Calculated properties

[PBEsol] Ge: germanium with 2 O and 1 Si added, structure 1f8617: energy from the start = -1.95 eV